First-principles data

According to r2SCAN+rVV10, orthorhombic Ge1 N1 O1 Tl1 (space group Pca2₁, #29) has an E_f of -0.77 eV/atom.